Simulation summary

PBEsol+D3(BJ) predicts that rock-salt SrO has a unit cell volume of 130.8 Å³ and a number of atoms in the cell of 8.
PBE predicts that K4BeAs2 (space group R-3m, No. 166) has a unit cell volume (hexagonal axes, Z = 3) of 736.9 Å³ and a volume per atom of 35.09 Å³.
PET-OMAD-S (machine-learned potential) gives Nb3ZnIn2 (space group P4/mmm, No. 123) a unit cell volume of 106.8 Å³ and a number of formula units Z of 1.
SevenNet-l3i5+D3(BJ) (machine-learned potential) gives LaNbO4 (space group I41/amd, No. 141) a unit cell volume of 397.9 Å³, a number of formula units Z of 4 and a volume per atom of 16.58 Å³.
MACE-MPA-0 (machine-learned potential) predicts that BiAlN2 (space group P4/mmm, No. 123) has a unit cell volume (Z = 1) of 55.63 Å³.
r2SCAN gives Cs3RbLi2P2 (space group Pm, No. 6) a unit cell volume of 276.5 Å³ and a number of formula units Z of 1.
r2SCAN predicts that L10 NiCu has a unit cell volume of 21.73 Å³ and a number of formula units Z of 1.
r2SCAN gives Li2PdO3 (space group C2/m, No. 12) a unit cell volume of 215.8 Å³ and a number of formula units Z of 4.